r2SCAN with HSE06 band edges run on ordered Hf₀.₈₇₅Ti₀.₁₂₅O₂ (P1), O vacancy, site 1a at 0.36 0.12 0.3 (remark: further charges may be stable) finished: unpaired-spin count for q = +2 = 0.00, unpaired-spin count for q = +1 = 1, unpaired-spin count for q = 0 = 0.00
DFT (LDA) run on ZnSiN₂ (R-3m) finished: lowest zone-center optical phonon frequency (negative if imaginary) = 108.7 1/cm
DFT-PBEsol run on Zr₄AuAg (P4/mmm) finished: lowest zone-center optical phonon frequency (negative if imaginary) = 66.58 1/cm
DFT-r2SCAN run on SrCu2Sn2 (P4/nmm) finished: DOS(E_F) (with SOC) = 0.39 per eV per atom
BEEF-vdW run on Fe₃PtPdNi₇ (Pmm2), neutral Pt vacancy, 48-atom cell finished: DOS within ~0.4 eV of E_F = 0.901 states/eV per atom, electron spin polarization in an energy window around E_F = -62.98 %, total spin moment m_s of the cell = 56.12 Bohr magnetons, largest single-site spin moment (m_max) = 3.032 Bohr magnetons
DFT-r2SCAN run on CuAu6Zn8 (R-3) finished: main component V_zz of the EFG tensor at Cu = 2.06 ×10²¹ V/m², EFG asymmetry (Cu) = 0.00, magnitude of the Cu quadrupole coupling constant = 11.0 MHz, highest nuclear quadrupole resonance frequency of copper = 5.48 MHz
r2SCAN+rVV10 run on LiTl₂CuSe₂ (Ibam) finished: effective mass of holes in the c direction = 0.28 m_e, m_h* along a = 1.3 m_e, m_h* along b = 1.8 m_e
DFT-r2SCAN run on Nb₅S₄ (I4/m) finished: highest phonon energy ħω_max = 45 meV